When Cu3ScO6 [Cmmm] is calculated with PBEsol+DMFT at 600 K, the magnetic ions' share of the states at the poorer edge of the gap by DMFT, taken as 0 if there is no gap or a wide band sets it is 0.00 %. When SrFe2Si2 [I4/mmm] (double counting: fixed, bands: r2scan, kelvin: 600) is calculated with r²SCAN+DMFT at 600 K with a fixed double counting, the magnetic ions' share of the states at the poorer edge of the gap by DMFT, taken as 0 if there is no gap or a wide band sets it is 0.00 %. We ran PBEsol+DMFT at 600 K with a fixed double counting on Sc3Co3SnGe2 [P-62m] (double counting: fixed, kelvin: 600) and found that its magnetic ions' share of the states at the poorer edge of the gap by DMFT, taken as 0 if there is no gap or a wide band sets it is 0.00 %. We ran r²SCAN+DMFT at 600 K with a fixed double counting on Pd6FeNa [Fm-3m, no. 225] (double counting: fixed, bands: r2scan, kelvin: 600) and found that its magnetic ions' share of the states at the poorer edge of the gap by DMFT, taken as 0 if there is no gap or a wide band sets it is 0.00 % and its mean lasting moment of the Fe atoms by DMFT is 3.01 μB.